DFT results

Within r²SCAN+DMFT at 600 K with a fixed double counting, FeCo₃ intermetallic in Fm3̄m is found to have a magnetic-ion PDOS normalized to the total DOS at the poorer DMFT gap edge (0 when the gap is absent or determined by a wide band) of 0.00 % and a DMFT lasting moment m averaged over the Fe sites of 2.22 μ_B.
MnSi₂B₂O₈ in P2₁/c (double counting: following, bands: pbesol, kelvin: 600) was studied in PBEsol+DMFT at 600 K, where its magnetic-ion PDOS normalized to the total DOS at the poorer DMFT gap edge (0 when the gap is absent or determined by a wide band) equals 66 %.
Within PBEsol+DMFT at 600 K with a fixed double counting, Cr2TiS4 in C2/m is found to have a magnetic-ion PDOS normalized to the total DOS at the poorer DMFT gap edge (0 when the gap is absent or determined by a wide band) of 0.00 %.
Within r²SCAN+DMFT at 600 K with a fixed double counting, CoRhBi in P63/mmc (double counting: fixed, bands: r2scan, kelvin: 600) is found to have a magnetic-ion PDOS normalized to the total DOS at the poorer DMFT gap edge (0 when the gap is absent or determined by a wide band) of 0.00 %.
TiFeAl intermetallic in P3̄m1 was studied in r²SCAN+DMFT at 600 K with a fixed double counting, where its magnetic-ion PDOS normalized to the total DOS at the poorer DMFT gap edge (0 when the gap is absent or determined by a wide band) equals 0.00 %.
Zr6MnBi2 in P-62m (double counting: following, kelvin: 600) was studied in r²SCAN+DMFT at 600 K, where its magnetic-ion PDOS normalized to the total DOS at the poorer DMFT gap edge (0 when the gap is absent or determined by a wide band) equals 0.00 %.
Al₃TiO₆ (aluminum titanium oxide) in P1 (double counting: following, bands: r2scan, kelvin: 1200) was studied in r²SCAN+DMFT at 1200 K, where its magnetic-ion PDOS normalized to the total DOS at the poorer DMFT gap edge (0 when the gap is absent or determined by a wide band) equals 90 %.
Within r²SCAN+DMFT at 600 K with a fixed double counting, K4MgTi3S8 in R-3m (double counting: fixed, bands: r2scan, kelvin: 600) is found to have a magnetic-ion PDOS normalized to the total DOS at the poorer DMFT gap edge (0 when the gap is absent or determined by a wide band) of 0.00 %.
Within PBEsol+DMFT at 600 K with U = 5.9 eV and a fixed double counting, CuAl2-type iron digermanide (u: 5.9, double counting: fixed, bands: pbesol, kelvin: 600) is found to have a magnetic-ion PDOS normalized to the total DOS at the poorer DMFT gap edge (0 when the gap is absent or determined by a wide band) of 0.00 %.
Within PBEsol+DMFT at 600 K, SrV4O9 in P4/n is found to have a magnetic-ion PDOS normalized to the total DOS at the poorer DMFT gap edge (0 when the gap is absent or determined by a wide band) of 82 %.
MnPdGe in P-62m was studied in r²SCAN+DMFT at 600 K with a fixed double counting, where its magnetic-ion PDOS normalized to the total DOS at the poorer DMFT gap edge (0 when the gap is absent or determined by a wide band) equals 0.00 % and its DMFT lasting moment m averaged over the Mn sites equals 3.47 μ_B.
Within PBEsol+DMFT at 600 K with a fixed double counting, TiCrGe (titanium chromium germanide) in Pnma is found to have a magnetic-ion PDOS normalized to the total DOS at the poorer DMFT gap edge (0 when the gap is absent or determined by a wide band) of 0.00 %.
Co₂Pd intermetallic in P3̄m1 (double counting: fixed, kelvin: 600) was studied in PBEsol+DMFT at 600 K with a fixed double counting, where its magnetic-ion PDOS normalized to the total DOS at the poorer DMFT gap edge (0 when the gap is absent or determined by a wide band) equals 0.00 %.
LaRhGa₄Ge₂ (lanthanum rhodium gallium germanide) in P4/mmm was studied in r²SCAN+DMFT at 600 K with a fixed double counting, where its magnetic-ion PDOS normalized to the total DOS at the poorer DMFT gap edge (0 when the gap is absent or determined by a wide band) equals 0.00 %.
Within r²SCAN+DMFT at 600 K, ZnMn₃O₄ (zinc manganese oxide) in P4̄3m (double counting: following, kelvin: 600) is found to have a magnetic-ion PDOS normalized to the total DOS at the poorer DMFT gap edge (0 when the gap is absent or determined by a wide band) of 0.00 %.
Within r²SCAN+DMFT at 600 K with a fixed double counting, Nb₃Mn₃AlSi₂ (niobium manganese aluminum silicide) in P6̄2m (double counting: fixed, bands: r2scan, kelvin: 600) is found to have a magnetic-ion PDOS normalized to the total DOS at the poorer DMFT gap edge (0 when the gap is absent or determined by a wide band) of 0.00 %.
TbCrSe3 in Pnma (double counting: following, kelvin: 600) was studied in r²SCAN+DMFT at 600 K (remark: 4f levels left out), where its magnetic-ion PDOS normalized to the total DOS at the poorer DMFT gap edge (0 when the gap is absent or determined by a wide band) equals 25 %.
Fe₂CoAl intermetallic in F4̄3m (double counting: fixed, bands: r2scan, kelvin: 600) was studied in r²SCAN+DMFT at 600 K with a fixed double counting, where its magnetic-ion PDOS normalized to the total DOS at the poorer DMFT gap edge (0 when the gap is absent or determined by a wide band) equals 0.00 % and its DMFT lasting moment m averaged over the Fe sites equals 1.57 μ_B.
Cr₂Rh₃ intermetallic in Cmcm (double counting: fixed, bands: pbesol, kelvin: 300) was studied in PBEsol+DMFT at 300 K with a fixed double counting, where its magnetic-ion PDOS normalized to the total DOS at the poorer DMFT gap edge (0 when the gap is absent or determined by a wide band) equals 0.00 %.
Nb₂Mn₃Ge (niobium manganese germanide) in P6₃/mmc (double counting: fixed, bands: r2scan, kelvin: 600) was studied in r²SCAN+DMFT at 600 K with a fixed double counting, where its magnetic-ion PDOS normalized to the total DOS at the poorer DMFT gap edge (0 when the gap is absent or determined by a wide band) equals 0.00 %.
Pd8Sb in I4/mmm was studied in r²SCAN+DMFT at 600 K with a fixed double counting, where its magnetic-ion PDOS normalized to the total DOS at the poorer DMFT gap edge (0 when the gap is absent or determined by a wide band) equals 0.00 %.
Hf₃NbC₄ (hafnium niobium carbide) in R3̄m was studied in r²SCAN+DMFT at 600 K with a fixed double counting, where its magnetic-ion PDOS normalized to the total DOS at the poorer DMFT gap edge (0 when the gap is absent or determined by a wide band) equals 0.00 %.
Within PBEsol+DMFT at 600 K with a fixed double counting, Mn₂TcSi (manganese technetium silicide) in I4/mmm (double counting: fixed, bands: pbesol, kelvin: 600) is found to have a magnetic-ion PDOS normalized to the total DOS at the poorer DMFT gap edge (0 when the gap is absent or determined by a wide band) of 0.00 %.
Co₂PdTe₂ (cobalt palladium telluride) in I4/mmm (double counting: fixed, bands: r2scan, kelvin: 600) was studied in r²SCAN+DMFT at 600 K with a fixed double counting, where its magnetic-ion PDOS normalized to the total DOS at the poorer DMFT gap edge (0 when the gap is absent or determined by a wide band) equals 0.00 %.
Within r²SCAN+DMFT at 600 K with a fixed double counting and no 4f levels on trivalent Ce, CeRuGe₅ (cerium ruthenium germanide) in C2/m (double counting: fixed, bands: r2scan, kelvin: 600) is found to have a magnetic-ion PDOS normalized to the total DOS at the poorer DMFT gap edge (0 when the gap is absent or determined by a wide band) of 0.00 %.
Within PBEsol+DMFT at 600 K with a fixed double counting, Zr₂VMn₃ intermetallic in P6₃/mmc (double counting: fixed, bands: pbesol, kelvin: 600) is found to have a magnetic-ion PDOS normalized to the total DOS at the poorer DMFT gap edge (0 when the gap is absent or determined by a wide band) of 0.00 %.
Co7NiSi16 in Fm-3m was studied in r²SCAN+DMFT at 600 K with a fixed double counting, where its magnetic-ion PDOS normalized to the total DOS at the poorer DMFT gap edge (0 when the gap is absent or determined by a wide band) equals 0.00 %.
CaBe2Ge2-type ThNi₂P₂ was studied in PBEsol+DMFT at 600 K with a fixed double counting, where its magnetic-ion PDOS normalized to the total DOS at the poorer DMFT gap edge (0 when the gap is absent or determined by a wide band) equals 0.00 %.
Ni₂Pd₃ intermetallic in I4/mmm (u: 4.1, double counting: fixed, bands: pbesol, kelvin: 600) was studied in PBEsol+DMFT at 600 K with U = 4.1 eV and a fixed double counting, where its magnetic-ion PDOS normalized to the total DOS at the poorer DMFT gap edge (0 when the gap is absent or determined by a wide band) equals 0.00 %.
Within PBEsol+DMFT at 600 K with a fixed double counting, MnCo intermetallic in Pm3̄m (double counting: fixed, bands: pbesol, kelvin: 600) is found to have a magnetic-ion PDOS normalized to the total DOS at the poorer DMFT gap edge (0 when the gap is absent or determined by a wide band) of 0.00 %.
V₃Mn₄Al intermetallic in Pmmm was studied in PBEsol+DMFT at 600 K with a fixed double counting, where its magnetic-ion PDOS normalized to the total DOS at the poorer DMFT gap edge (0 when the gap is absent or determined by a wide band) equals 0.00 %.
ScHfFe6 in P-6m2 (double counting: fixed, bands: r2scan, kelvin: 600) was studied in r²SCAN+DMFT at 600 K with a fixed double counting, where its magnetic-ion PDOS normalized to the total DOS at the poorer DMFT gap edge (0 when the gap is absent or determined by a wide band) equals 0.00 %.